At the r²SCAN level, YPd2Ga (P63/mmc, #194) shows a per-atom electron population of the occupied Ga(4p) states of 2.2 and an occupied Ga 4p band center relative to the Fermi level of -2.98 eV.
According to r²SCAN, YAu7Al5 (Imm2, #44) has a per-atom electron population of the occupied Y(4d) states of 2.2, an occupied Y 4d band center relative to the Fermi level of -3.19 eV, a per-atom electron population of the occupied Au(5d) states of 9.6, an occupied Au 5d band center relative to the Fermi level of -5.38 eV, a per-atom electron population of the occupied Al(3p) states of 2.5 and an occupied Al 3p band center relative to the Fermi level of -4.53 eV.